DFT-r2SCAN gives Y3GeS2 in Immm an average interband ε₂ between 800 and 2500 nm of 4.2. DFT-r2SCAN gives MgMn2RuC in P4/mmm an average interband ε₂ between 800 and 2500 nm of 24. DFT-r2SCAN predicts that rhombohedral Ga4Ir2RuSr in #166 has an average interband ε₂ between 800 and 2500 nm of 23. DFT-r2SCAN gives monoclinic Ga3CuTi2 in #8 an average interband ε₂ between 800 and 2500 nm of 34. DFT-r2SCAN gives monoclinic Ir7Sc3Si4 in #12 an average interband ε₂ between 800 and 2500 nm of 37. DFT-r2SCAN gives orthorhombic Au5Mg3 in #65 an average interband ε₂ between 800 and 2500 nm of 44. DFT-r2SCAN predicts that monoclinic Ru10Er10C19 in #8 has an average interband ε₂ between 800 and 2500 nm of 15. DFT-r2SCAN predicts that tetragonal Zn4Rh5Ta in #123 has an average interband ε₂ between 800 and 2500 nm of 36. r2SCAN+rVV10 predicts that tetragonal SnLaSe in #139 has an average interband ε₂ between 800 and 2500 nm of 8.3. DFT-r2SCAN predicts that hexagonal CoFeP in #189 has an average interband ε₂ between 800 and 2500 nm of 32. DFT-r2SCAN predicts that tetragonal Ag8P in #139 has an average interband ε₂ between 800 and 2500 nm of 54. DFT-r2SCAN gives monoclinic Pd8Ge2As in #12 an average interband ε₂ between 800 and 2500 nm of 28.